{"formula": "TlBiCuCl6", "sg": "C2", "xc": "r2SCAN+rVV10", "magnetic moment [μB/atom]": 0.0}
{"formula": "Ba2CaCu2MoO8", "sg": "P4/mmm", "xc": "r2SCAN+U", "magnetic moment [μB/atom]": 0.0}
{"formula": "SrLa4ON4", "sg": "I4/m", "xc": "HSE06", "magnetic moment [μB/atom]": 0.0}
{"formula": "BiMnSe2", "sg": "R-3m", "xc": "r2SCAN+rVV10", "magnetic moment [μB/atom]": 1.0}
{"formula": "SrBiOsO6", "sg": "P-31c", "xc": "r²SCAN", "magnetic moment [μB/atom]": 0.1}
{"formula": "Ra2YbNbO6", "sg": "Fm-3m", "xc": "r²SCAN", "magnetic moment [μB/atom]": 0.1}
{"formula": "Cs30CdGe32", "sg": "P2", "xc": "HSEsol", "magnetic moment [μB/atom]": 0.0}
{"formula": "MoAs", "sg": "P-6m2", "xc": "r²SCAN", "magnetic moment [μB/atom]": 0.0}
{"formula": "Ba2AuScO4", "sg": "P4/mmm", "xc": "r²SCAN", "magnetic moment [μB/atom]": 0.0}
{"formula": "TiCoPtCu", "sg": "Pmmm", "xc": "r²SCAN", "magnetic moment [μB/atom]": 0.0}